Computed values

Q: What does PET-OMAD-S (machine-learned potential) give for Al₄IrSi₂Y (P4/mmm)?
A: The unit cell volume (Z = 1) is 139.7 Å³ and the volume per atom is 17.47 Å³.

Task: estimate the r²SCAN result for Mg3CdO4 (P-6m2).
Answer: unit cell volume 99.10 Å³ and number of atoms in the cell 8

Q: What does HSE06 give for B2SbAs (P3m1)?
A: The unit cell volume is 62.82 Å³, the number of formula units Z is 1 and the volume per atom is 15.71 Å³.

Q: What does PBE give for ordered Hf₀.₅Zr₀.₅O₂ (Pmmn)?
A: The unit cell volume is 136.6 Å³ and the number of atoms in the cell is 12.

Q: What does r²SCAN give for NaLi2In4Rh5F30 (P-3)?
A: The unit cell volume (42 atoms) is 533.0 Å³.

Q: What does PET-OMat-S+D3(BJ) (machine-learned potential) give for orthorhombic perovskite CdO₃Sn?
A: The unit cell volume is 248.7 Å³ and the number of atoms in the cell is 20.

Task: estimate the MS2 result for DyTiO2N (Pna21).
Answer: unit cell volume (Z = 4) 226.4 Å³

Q: What does EAM (force field) give for FeNi₄Pt (C2/m)?
A: The unit cell volume (12 atoms) is 135.5 Å³.

Task: estimate the r2SCAN+rVV10 result for CsPd3Rh3Te12 (P-31m).
Answer: unit cell volume (38 atoms) 1015 Å³ and volume per atom 26.72 Å³

Task: estimate the r²SCAN result for FeCo2Be2Si (P-3m1).
Answer: unit cell volume (Z = 1) 55.74 Å³ and volume per atom 9.290 Å³

Q: What does PBE give for HfOS (F-43m)?
A: The unit cell volume is 190.2 Å³ and the number of formula units Z is 4.

Task: estimate the r²SCAN result for BaCa₂MgO₈Si₂ (P3̄m1).
Answer: unit cell volume (14 atoms) 173.2 Å³

Q: What does r2SCANh give for BiS₂Sc (P2₁/m)?
A: The unit cell volume (8 atoms) is 198.8 Å³ and the volume per atom is 24.85 Å³.

Task: estimate the PET-MAD-S 1.6+D3(BJ) (machine-learned potential) result for Cd₃HgSSe₃ (Pm).
Answer: unit cell volume 221.6 Å³, number of formula units Z 1 and volume per atom 27.70 Å³

Task: estimate the PBEsol result for AsPZn₃ (Cmme).
Answer: unit cell volume 374.8 Å³ and number of atoms in the cell 20

Task: estimate the r²SCAN result for B₄H₄S₆ (P1).
Answer: unit cell volume (Z = 1) 269.1 Å³ and volume per atom 19.22 Å³

Q: What does r²SCAN give for Bi₄CuIn₂Ni (P3m1)?
A: The unit cell volume is 205.4 Å³ and the number of atoms in the cell is 8.

Task: estimate the PBE result for BrF₃Na₄ (Pm3̄m).
Answer: unit cell volume (8 atoms) 142.5 Å³ and volume per atom 17.81 Å³

Task: estimate the MACE-MPA-0 (machine-learned potential) result for filled skutterudite CaOs₄Sb₁₂.
Answer: unit cell volume 826.9 Å³, number of atoms in the cell 34 and volume per atom 24.32 Å³

Q: What does r²SCAN give for AuSn (P6̄m2)?
A: The unit cell volume is 48.43 Å³ and the number of atoms in the cell is 2.

Q: What does PET-MAD-S 1.6 (machine-learned potential) give for CGaSc₃ (Pm3̄m)?
A: The unit cell volume (5 atoms) is 88.50 Å³ and the volume per atom is 17.70 Å³.

Task: estimate the r2SCAN+U+rVV10 result for Ba₃NiO₄ (R3̄).
Answer: unit cell volume (hexagonal axes) 875.5 Å³ and number of atoms in the cell 48

Q: What does r²SCAN give for BiCu₂NaO₄ (P4/nmm)?
A: The unit cell volume (Z = 2) is 200.2 Å³.

Q: What does HSE12s give for La4Sc2O9 (Cm)?
A: The unit cell volume is 478.5 Å³, the number of formula units Z is 2 and the volume per atom is 15.95 Å³.